According to r2SCAN, zinc-blende GaBi (F-43m) has a cell volume V of 256.5 Å³, a number of atoms in the cell of 8 and a volume per atom of 32.07 Å³.